Computed values

[r2SCAN+rVV10] K7PaP4 (Pmn21): unit cell volume = 759.1 Å³, number of atoms in the cell = 24, volume per atom = 31.63 Å³
[r2SCAN+rVV10] HgI6Nb (C2/m): volume of the unit cell = 612.2 Å³, number of formula units Z = 2
[r2SCAN] Ag5Mn2Sb (I4mm): volume of the unit cell (16 atoms) = 288.7 Å³
[PET-MAD-S 1.6 (machine-learned potential)] Rb2PoI6 (I4/m): volume of the unit cell = 818.7 Å³, number of atoms in the cell = 18
[r2SCAN+rVV10] AsCrTe (Pmn2_1): conventional cell volume (Z = 2) = 131.8 Å³
[MACE-MPA-0+D3(BJ) (machine-learned potential)] HfO4Sn (Cmmm): cell volume (Z = 2) = 150.1 Å³
[r2SCAN+rVV10] Sr(OH)I·4H2O (P-1): volume of the conventional unit cell = 350.1 Å³, number of atoms in the cell = 32
[HSE06] CdHg4SeTe4 (R3m): unit cell volume (hexagonal axes, 30 atoms) = 1024 Å³, volume per atom = 34.12 Å³